YLF (LiYF4), at 300 K / r2SCAN / upper cut-off frequency enclosing 50% of the integrated spectral thermal conductivity κ(ω): 58 cm^-1 / upper cut-off frequency enclosing 90% of the integrated spectral thermal conductivity κ(ω): 188 cm^-1